Simulation summary

Q: What does r2SCAN meta-GGA give for MnAlSi (Pnma)?
A: The average longitudinal optical (LO) phonon energy is 56 meV.

Q: What does r2SCAN meta-GGA give for tetragonal PtTiO4 (#109)?
A: The average longitudinal optical (LO) phonon energy is 58 meV.

Q: What does r2SCAN meta-GGA give for orthorhombic Dy2SnS5 (#55)?
A: The average longitudinal optical (LO) phonon energy is 34 meV.

Task: estimate the r2SCAN meta-GGA result for orthorhombic Y2ScSbO7 (#74).
Answer: average longitudinal optical (LO) phonon energy 66 meV

Task: estimate the r2SCAN meta-GGA result for SrBi2Nb2O9 (Cmc21).
Answer: average longitudinal optical (LO) phonon energy 62 meV

Task: estimate the r2SCAN meta-GGA result for tetragonal Sr3Ge2O7 (#139).
Answer: average longitudinal optical (LO) phonon energy 71 meV

Task: estimate the r2SCAN meta-GGA result for hexagonal YScO3 (#194).
Answer: average longitudinal optical (LO) phonon energy 69 meV

Q: What does r2SCAN meta-GGA give for KLaP2S6 (P21/c)?
A: The average longitudinal optical (LO) phonon energy is 26 meV.

Q: What does r2SCAN meta-GGA give for orthorhombic Na3MoO3N (#31)?
A: The average longitudinal optical (LO) phonon energy is 56 meV.

Q: What does r²SCAN+rVV10 and r²SCAN give for monoclinic In2(BF4)F (#8)?
A: The average longitudinal optical (LO) phonon energy is 26 meV.

Q: What does r2SCAN meta-GGA give for monoclinic CaAlH5 (#14)?
A: The average longitudinal optical (LO) phonon energy is 112 meV.

Q: What does r2SCAN meta-GGA give for orthorhombic LiCaN (#62)?
A: The average longitudinal optical (LO) phonon energy is 65 meV.

Task: estimate the r2SCAN meta-GGA result for triclinic IrSi3As2 (#1).
Answer: average longitudinal optical (LO) phonon energy 34 meV

Q: What does r²SCAN+rVV10 and r²SCAN give for hexagonal BaSb (#187)?
A: The average longitudinal optical (LO) phonon energy is 15 meV.

Q: What does r²SCAN+rVV10 and r²SCAN give for monoclinic As2Se2S (#12)?
A: The average longitudinal optical (LO) phonon energy is 23 meV.

Q: What does r²SCAN+rVV10 and r²SCAN give for orthorhombic Ba2HoInSe5 (#36)?
A: The average longitudinal optical (LO) phonon energy is 21 meV.